DFT results

BaCaMg2 in P4/mmm
functional: r2SCAN meta-GGA
energy width ΔE of the hyperbolic window: 0.00 eV
average interband ε₂ between 800 and 2500 nm: 25

Mg4Se3S in Pm-3m, holes
functional: HSE06 + SOC
maximum power factor per unit relaxation time (PF/τ) at 300 K: 12 ×10¹⁰ W/(m K² s)
maximum power factor per unit relaxation time (PF/τ) at 600 K: 41 ×10¹⁰ W/(m K² s)
maximum power factor per unit relaxation time (PF/τ) at 900 K: 79 ×10¹⁰ W/(m K² s)

InP/AlAs heterojunction, strained to In₀.₅Al₀.₅P (001)
functional: HSE06 + SOC
barrier height for electrons going from InP to AlAs: 0.314 eV
barrier height for holes going from InP to AlAs: 0.241 eV
calculated band gap E_g of InP: 1.425 eV
calculated band gap E_g of AlAs: 1.979 eV

TaNi3Pd2 in Cmmm
functional: r2SCAN meta-GGA
reflectance at 450 nm: 62 %
reflectance at 550 nm: 60 %
reflectance at 633 nm: 62 %
reflectance at 650 nm: 64 %

Ta2CrRu in P4/mmm
functional: r2SCAN meta-GGA
remark: metallic, and in good metals electrons carry most of the heat
bulk-to-shear modulus ratio: 2.20
longitudinal sound velocity v_L: 5.42 km s⁻¹
v_t: 2.88 km s⁻¹
mean sound velocity v_m: 3.22 km s⁻¹
characteristic Debye temperature Θ: 387 K
minimum lattice thermal conductivity: 1.0 W/mK

monoclinic Cs₂CeNp₂S₆ in #12
functional: r2SCAN+rVV10
b-axis electron effective mass: 8.0 m0
effective mass of electrons along the crystallographic a axis: 15 m0

orthorhombic AuBi in #65, in the unit cell of AuIn
functional: GGA-PBEsol
near-Fermi-level density of states (DOS, window half-width ≈ 0.2 eV): 0.381 states/eV per atom
mean carrier speed at the Fermi energy: 12.16 10⁵ m/s

monoclinic Ag₃GeI₂F₆ in #12
functional: r2SCAN meta-GGA
electronic density of states at the Fermi level N(E_F): 0.47 per eV per atom

rhombohedral MgCo₂Sn₄ in #166
functional: r2SCAN meta-GGA
bare conduction-electron plasma energy E_p: 4.63 eV
lowest principal unscreened plasma frequency: 2.44 eV
lowest plasmon energy ħω_pl: 14.97 eV
solar-weighted absorptance of an optically thick sample: 44 %
VLT (10 nm film): 29 %
energy width ΔE of the hyperbolic window: 0.00 eV

Nb₃Te₄(112̄0) (P6₃/m)/PtCoO₂(0001) (R3̄m)
functional: r2SCAN+rVV10
interface separation energy: 3.14 J/m2
smallest cross-interface atomic separation: 2.41 Å
contact potential: -0.59 eV

Au2SnSb in Pmmm
functional: r2SCAN meta-GGA
imaginary part of the dielectric constant due to interband transitions at 0.5 eV: 49
imaginary part of the dielectric constant due to interband transitions at 0.75 eV: 31
imaginary part of the dielectric constant due to interband transitions at 1 eV: 30
imaginary part of the dielectric constant due to interband transitions at 1.25 eV: 27
imaginary part of the dielectric constant due to interband transitions at 1.5 eV: 25
imaginary part of the dielectric constant due to interband transitions at 2 eV: 25

triclinic MnC₁₀O₂N₈H₈ in #2
functional: r2SCAN+rVV10
bulk-to-shear modulus ratio: 2.13
longitudinal sound velocity v_L: 4.14 km s⁻¹
v_t: 2.23 km s⁻¹
mean sound velocity v_m: 2.48 km s⁻¹
characteristic Debye temperature Θ: 336 K
minimum lattice thermal conductivity: 0.99 W/mK

hexagonal PmHTe in #187
functional: r2SCAN meta-GGA
volume: 21.1 Å³/atom

C2H12Fe2N2O10P2 in P21/c
functional: r2SCAN+U+rVV10
E_hull: 60 meV/atom
theoretical density: 2.62 g/cm³

trigonal KAgSiF₆ in #149, in the unit cell of RbAgSiF₆
functional: HSE06 hybrid DFT
calculated smallest direct gap: 5.341 eV

orthorhombic BaCaMgP₂ in #36
functional: r2SCAN+rVV10
frequency of the highest phonon mode: 377 cm^-1
highest LO phonon frequency at Γ: 377 cm^-1
average phonon frequency: 191 cm^-1
Debye temperature from the mean phonon frequency: 366 K
maximum phonon gap: 0 cm^-1
E_ZPE: 35.5 meV/atom

ZrReSi in P-62m
functional: the bands' velocities (r2SCAN, with PBEsol's spin-orbit correction)
plasma energy ħω_p (r2SCAN): 2.17 eV

monoclinic BaAl₂TiO₆ in #15
functional: r2SCAN meta-GGA
density-of-states mass of conduction electrons: 20 m0
effective density of states at the conduction band edge at 300 K: 2.3e+21 cm⁻³
CB1–CB2 separation: 0.00 eV
effective mass (holes): 7.6 m0
m_h* (DOS): 9.5 m0
300 K effective density of valence-band states N_V: 7.3e+20 cm⁻³

orthorhombic ordered Zr₁.₅Ti₁.₅CN₂ in #25
functional: SCAN
near-Fermi-level density of states (DOS, window half-width ≈ 0.4 eV): 0.328 states/eV per atom

orthorhombic LuSiNO₂ in #74
functional: GGA-PBEsol
absorption edge at α = 10 μm⁻¹: 4.738 eV
optical reflectance for 589 nm light: 17.54 %
real refractive index (589 nm): 2.441
k at 589 nm: 0.001
real refractive index (193 nm): 2.971
k at 193 nm: 1.215

I-42d MgGeP2(101) on I-42d AgAlSe2(101), fit 4
functional: r2SCAN+rVV10
min. cross-interface atomic distance: 2.30 Å

monoclinic CaReO₄I in #12
functional: r2SCAN+rVV10
b-axis electron effective mass: 2.8 m0
electron mass 5° off the a-axis: 2.8 m0
conduction-band effective mass at 5° from the normal to the (001) plane: 8.8 m0

Mg3Al2Se6 in R-3m
functional: HSE06 hybrid DFT
calculated minimum direct energy gap: 2.18 eV

rhombohedral Hf₂V₃Rh in #166, (0001)-plane biaxial strain: +1%, cell clamped out of plane
functional: PET-OMAD-S (machine-learned potential)
strain energy per atom: 3.231 meV/atom
average in-plane stress (σ_xx + σ_yy)/2 (tensile > 0): 3.170 GPa